four-layer hexagonal barium ruthenate(10-11) slab, terminated by 2 O, with Ru beneath and, on the other side, Ru-terminated, with O beneath
functional: r²SCAN
mean surface energy: 1.20 J/m²
mean tensile surface stress averaged over directions: 0.7 N/m

FrTlSe2O8 (R-3, rhombohedral)
functional: r²SCAN
electron density of states mass: 0.70 m_e
effective density of conduction states at 300 K: 1.5e+19 per cm³
distance to the next conduction band: 2.38 eV
hole mass: 5.7 m_e
hole density of states mass: 9.7 m_e
effective density of valence states at 300 K: 7.6e+20 per cm³